Computed values

* GaNb₁₂Ge₂Te (Fm3̄): DFT-r2SCAN cell volume V (64 atoms) 1115 Å³
* Pb₅InY₂ (I4/mmm): DFT-PBE unit cell volume 459.1 Å³, number of atoms in the cell 16